Simulation summary

Q: What does r2SCAN give for orthorhombic NaO4PdPt [Imma, #74]?
A: The formation enthalpy is -0.89 eV per atom.

Q: What does r2SCAN+rVV10 give for orthorhombic ClO2Ta [Cmcm, #63]?
A: The energy above the ground-state hull is 9 meV per atom, the energy of cohesion is 6.52 eV per atom, the theoretical density is 6.54 g/cm³ and the SOC-corrected formation energy is -2.682 eV per atom.